Task: estimate the PBEsol + SOC result for CaIrSi<sub>3</sub> [I4mm, #107].
Answer: plasma frequency ω<sub>p</sub> 4.3 eV, Fermi-surface rms of the electron group velocity 0.56 ×10⁶ m/s, ħω_ln 20 meV, α²F(ω)/ω-weighted RMS phonon energy 26 meV, product λ⟨ω²⟩ of electron-phonon coupling strength and mean-square phonon energy 380 meV² and phonon energy at which the cumulative electron-phonon coupling λ(ω) reaches half its total 21 meV

Q: What does r²SCAN give for Hf<sub>3</sub>Te<sub>2</sub> [I4/mmm, #139]?
A: The plasma frequency ω<sub>p</sub> is 3.0 eV, the Fermi-surface rms of the electron group velocity is 0.49 ×10⁶ m/s, the ħω_ln is 8.7 meV, the α²F(ω)/ω-weighted RMS phonon energy is 11 meV, the product λ⟨ω²⟩ of electron-phonon coupling strength and mean-square phonon energy is 43 meV² and the phonon energy at which the cumulative electron-phonon coupling λ(ω) reaches half its total is 8.2 meV.

Q: What does r²SCAN give for TbAl<sub>2</sub>Si<sub>2</sub> [P-3m1, #164]?
A: The plasma frequency ω<sub>p</sub> is 4.7 eV, the Fermi-surface rms of the electron group velocity is 0.75 ×10⁶ m/s, the D(E<sub>F</sub>) including both spins is 0.31 per eV per atom, the λ<sub>ep</sub> is 0.29, the transport e-ph coupling strength (λ<sub>tr</sub>) is 0.32 and the phonon energy at 50% of the integrated transport EPC strength λ<sub>tr</sub> is 19 meV.

Q: What does r²SCAN give for Li<sub>2</sub>Nd<sub>2</sub>Si<sub>3</sub> [Cmcm, #63]?
A: The plasma frequency ω<sub>p</sub> is 1.8 eV, the Fermi-surface rms of the electron group velocity is 0.44 ×10⁶ m/s, the D(E<sub>F</sub>) including both spins is 0.13 per eV per atom, the λ<sub>ep</sub> is 0.17, the transport e-ph coupling strength (λ<sub>tr</sub>) is 0.17 and the phonon energy at 50% of the integrated transport EPC strength λ<sub>tr</sub> is 23 meV.